DFT results

Calculations on tetragonal Ga1 Sb3 Ti2 (space group P-4m2) with r²SCAN yield an energy above the convex hull of 40 meV per atom, an energy of cohesion of 3.72 eV per atom, a DOS at EF of 0.42 per eV per atom, a γ_band of 5.88 mJ/(mol K²), a ρ_calc of 7.24 g/cm^3 and an E_form (SOC) of -0.415 eV per atom.
Calculations on trigonal Cu8 In1 Sc3 (space group P3m1) with r²SCAN yield an energy above the convex hull of 31 meV per atom, an energy of cohesion of 4.06 eV per atom, a DOS at EF of 0.52 per eV per atom, a γ_band of 14.8 mJ/(mol K²) and a ρ_calc of 7.17 g/cm^3.
With r²SCAN, we obtain for cubic Fe4 Nb1 Ni1 (space group F-43m) an energy above the convex hull of 123 meV per atom, an energy of cohesion of 4.91 eV per atom, a DOS at EF of 0.52 per eV per atom, a γ_band of 7.38 mJ/(mol K²) and a ρ_calc of 8.23 g/cm^3.
Calculations on Hf2V3Co (space group R-3m) with r²SCAN, harmonic yield a r2SCAN ratio of the top to the bottom of the first phonon gap (1 if gapless) of 1, a r2SCAN zero-point vibrational energy of 33.8 meV per atom and a r2SCAN vibrational entropy at 298 K of 186.0 J/(mol K).
Calculations on tetragonal Au1 La2 N1 Ru1 (space group P4/mmm) with r²SCAN yield an energy above the convex hull of 70 meV per atom, an energy of cohesion of 5.38 eV per atom, a DOS at EF of 0.40 per eV per atom, a γ_band of 4.75 mJ/(mol K²), a ρ_calc of 9.17 g/cm^3 and an E_form (SOC) of -0.905 eV per atom.
Calculations on orthorhombic O3 Sn1 Tl2 (space group Pnma) with r²SCAN yield a Cv(50 K) of 47.4 J/(mol K), a Cv(100 K) of 75.0 J/(mol K), a Cv(200 K) of 111.0 J/(mol K), a Cv(298 K) of 127.8 J/(mol K), a Cv(600 K) of 143.4 J/(mol K) and a Cv(1000 K) of 147.6 J/(mol K).
With r²SCAN, we obtain for orthorhombic Ga4 Ir4 Mg3 (space group Immm) an energy above the convex hull of 86 meV per atom, an energy of cohesion of 4.53 eV per atom, a DOS at EF of 0.33 per eV per atom, a γ_band of 8.6 mJ/(mol K²), a ρ_calc of 10.59 g/cm^3 and an E_form (SOC) of -0.421 eV per atom.
Calculations on monoclinic Bi1 S2 Se1 Y4 (space group P2/m) with r²SCAN yield an energy above the convex hull of 53 meV per atom, an energy of cohesion of 5.27 eV per atom, a DOS at EF of 0.35 per eV per atom, a γ_band of 6.48 mJ/(mol K²), a ρ_calc of 6.04 g/cm^3 and an E_form (SOC) of -1.867 eV per atom.